Computed values

We ran MS2 on CsLu7Se11 (space group #64) and found that its volume of the conventional unit cell (Z = 8) is 4274 Å³.
When Ba2BiSbS6 (space group #12) is calculated with PBE, the unit cell volume is 553.6 Å³ and the number of atoms in the cell is 20.
We ran PBE on PbAl2TiO6 (space group #164) and found that its conventional cell volume is 115.8 Å³ and its number of atoms in the cell is 10.
When ZnIn2 (space group #225) is calculated with PBEsol, the cell volume V (Z = 4) is 275.0 Å³.
When CaTaNO2 (space group I4/mcm) is calculated with r2SCAN, the cell volume V is 244.1 Å³ and the number of atoms in the cell is 20.
When K2MgGe4 (space group #216) is calculated with r2SCAN, the cell volume is 849.8 Å³, the number of formula units Z is 4 and the volume per atom is 30.35 Å³.
When Cs2HgSnTe4 (space group I-42m) is calculated with r2SCAN, the cell volume (16 atoms) is 650.1 Å³.
We ran PBE on BaPbZr2O6 (space group #25) and found that its cell volume is 150.8 Å³ and its number of formula units Z is 1.
When HfMo7 (space group P4/mmm) is calculated with MACE-MPA-0 (machine-learned potential), the cell volume V (Z = 1) is 130.2 Å³.
We ran r2SCAN on Dy6Ni16Si7 (space group #225) and found that its cell volume V is 1665 Å³, its number of atoms in the cell is 116 and its volume per atom is 14.35 Å³.
When h-BN (space group P63/mmc) is calculated with vdW-DF-cx, the unit cell volume (Z = 2) is 35.24 Å³.
We ran HSE06 on IrCo5 (space group #189) (remark: doubtful: it relaxed to a cell whose proportions differ from the given one's by over 8%) and found that its unit cell volume is 72.58 Å³ and its number of atoms in the cell is 6.